1. rhombohedral Zr$_{3}$MoC$_{4}$ (R$\bar{3}$m): DFT-r2SCAN unit cell volume (hexagonal axes, Z = 3) 294.7 Å³
2. cubic TiSiO$_{4}$ (titanium orthosilicate) (F$\bar{4}$3m): DFT-PBE unit cell volume (Z = 4) 502.6 Å³
3. NbPd2 (C2/m): DFT-HSE06 conventional cell volume (Z = 2) 92.66 Å³
4. V2N (R-3m): DFT-PBEsol unit cell volume (hexagonal axes, Z = 3) 92.82 Å³
5. LiBaOH (P4/nmm): DFT-PBEsol volume of the unit cell (Z = 2) 113.0 Å³, volume per atom 14.12 Å³
6. 1T-titanium diselenide: rev-vdW-DF2 volume of the conventional unit cell (Z = 1) 64.21 Å³
7. tetragonal LaLuTe$_{3}$ (P4/mmm): r²SCAN+rVV10 unit cell volume (5 atoms) 164.1 Å³
8. hexagonal TmHS (P$\bar{6}$m2): DFT-r2SCAN volume of the conventional unit cell 42.90 Å³, number of atoms in the cell 3, volume per atom 14.30 Å³
9. SnHgCu2SeS2Te (Cm): DFT-HSE06 conventional cell volume 392.2 Å³, number of atoms in the cell 16
10. BaCa2SnO (P4/mmm): MACE-MPA-0+D3(BJ) (machine-learned potential) volume of the unit cell (5 atoms) 128.7 Å³
11. rhombohedral Ti$_{2}$V$_{2}$CN$_{3}$ (R$\bar{3}$m): MACE-MPA-0 (machine-learned potential) unit cell volume (hexagonal axes, Z = 3) 222.0 Å³
12. rhombohedral Sr$_{2}$Hf$_{7}$O$_{16}$ (R$\bar{3}$): r²SCAN+rVV10 unit cell volume (hexagonal axes) 931.5 Å³, number of atoms in the cell 75
13. orthorhombic TeSe$_{2}$ (Cmmm): r²SCAN+D3(BJ) unit cell volume 176.6 Å³, number of atoms in the cell 6
14. monoclinic KC$_{2}$N$_{2}$I (C2/m): mBEEF unit-cell volume (12 atoms) 310.3 Å³, volume per atom 25.86 Å³
15. orthorhombic LaFeC$_{2}$ (Amm2): DFT-r2SCAN volume of the conventional unit cell 114.1 Å³, number of atoms in the cell 8
16. Ge4InBi3Te10 (Pm): DFT-PBEsol volume of the conventional unit cell 558.5 Å³, number of formula units Z 1
17. tetragonal Hf$_{3}$Sc$_{3}$Ru$_{4}$Ga$_{2}$ (I4/mmm): r²SCAN+SOC unit cell volume 412.0 Å³, number of formula units Z 2
18. rhombohedral LaRhP$_{2}$ (R$\bar{3}$m): DFT-r2SCAN unit cell volume (hexagonal axes) 224.6 Å³, number of formula units Z 3
19. monoclinic GeSO$_{3}$ (P2$_{1}$/m): DFT (LDA) (remark: doubtful: it relaxed to a cell whose proportions differ from the given one's by over 8%) unit-cell volume (10 atoms) 122.9 Å³
20. tetragonal Cu$_{3}$Ge (copper germanide) (I4/mmm): PET-OMat-S (machine-learned potential) volume of the conventional unit cell (Z = 2) 102.4 Å³
21. cubic GaV$_{4}$Se$_{8}$: LAK unit-cell volume (52 atoms) 1115 Å³, volume per atom 21.44 Å³
22. monoclinic Cu$_{2}$TcO$_{4}$Cl$_{3}$ (C2): DFT-r2SCAN conventional cell volume 433.0 Å³, number of atoms in the cell 20, volume per atom 21.65 Å³
23. YZr2Pt9 (P4/mmm): DFT-r2SCAN cell volume V (Z = 1) 198.7 Å³
24. tetragonal Ti$_{4}$CP (I$\bar{4}$m2): SevenNet-l3i5 (machine-learned potential) unit cell volume 181.1 Å³, number of atoms in the cell 12
25. MgTiCu4 (F-43m): PET-MAD-S 1.6 (machine-learned potential) cell volume V (Z = 4) 323.0 Å³
26. monoclinic SmRh$_{3}$O$_{6}$ (C2/m): DFT-r2SCAN volume of the conventional unit cell (20 atoms) 255.8 Å³, volume per atom 12.79 Å³
27. rhombohedral B$_{13}$C$_{2}$ (R$\bar{3}$m): BLYP volume of the conventional unit cell (hexagonal axes) 341.5 Å³, number of formula units Z 3, volume per atom 7.588 Å³
28. tetragonal HfMoTi$_{2}$N$_{4}$ (I$\bar{4}$m2): DFT-r2SCAN unit cell volume (16 atoms) 163.3 Å³
29. rhombohedral Mg$_{2}$MnMoO$_{6}$ (R3): DFT-r2SCAN volume of the unit cell (hexagonal axes) 321.6 Å³, number of formula units Z 3
30. hexagonal Be (beryllium) (P6$_{3}$/mmc): revPBE unit cell volume 16.37 Å³, number of atoms in the cell 2
31. monoclinic Cd$_{3}$Zn$_{3}$TeS$_{3}$Se$_{2}$ (Cm): DFT-HSE06 conventional cell volume 604.3 Å³, number of formula units Z 2, volume per atom 25.18 Å³
32. AcZn2PAsN3 (Cm): DFT-PBEsol conventional cell volume (Z = 2) 240.5 Å³, volume per atom 15.03 Å³